First-principles data

half-Heusler HfNiSn, at 600 K | DFT (r2SCAN) | frequency at which the normalised accumulated lattice thermal conductivity for 100 nm crystallites reaches 50%: 89 cm⁻¹ | frequency at which the normalised accumulated lattice thermal conductivity for 100 nm crystallites reaches 90%: 157 cm⁻¹